When MgZrIrTl [#216] is calculated with PET-MAD-S 1.6 (machine-learned potential) (remark: without LO-TO splitting), the highest Γ-point phonon frequency is 259 1/cm.
When Li₈CeO₆ [#148] is calculated with r²SCAN (remark: without LO-TO splitting), the highest Γ-point phonon frequency is 640 1/cm.
When Hg₇Se₆Te [#160] is calculated with r²SCAN (remark: without LO-TO splitting), the highest Γ-point phonon frequency is 174 1/cm.
We ran r²SCAN on FeCu₂Ga₄ [#139] ((100) in-plane biaxial strain of -2%) (remark: without LO-TO splitting) and found that its highest Γ-point phonon frequency is 319 1/cm.